Q: What does r2SCAN+rVV10 and HSE06 give for MnGaAlSe4 [I-4]?
A: The static dielectric constant κ is 8.4.

Q: What does r2SCANh give for hexagonal indium gallium sulfide (InGaS3) [P6_1, no. 169]?
A: The static dielectric constant κ is 9.4.

Task: estimate the DFT-PBEsol result for rhombohedral rubidium indium bismuth iodide (Rb2InBiI6) [R-3, no. 148] (remark: doubtful).
Answer: static dielectric constant κ 19.0

Task: estimate the DFT-PBEsol result for monoclinic K2HSeI [P2_1/m, no. 11].
Answer: static dielectric constant κ 6.0

Q: What does DFT-PBEsol give for monoclinic calcium zirconium oxide (Ca2Zr3O8) [C2/m, no. 12]?
A: The static dielectric constant κ is 16.2.

Q: What does DFT-PBEsol give for trigonal lithium lutetium sulfide (LiLuS2) [P-3m1, no. 164]?
A: The static dielectric constant κ is 18.7.

Task: estimate the r2SCANh result for monoclinic ZrSi2O6 [C2/c, no. 15].
Answer: static dielectric constant κ 7.2

Q: What does DFT-PBEsol give for NaBiHf2O6 [R3]?
A: The static dielectric constant κ is 30.6.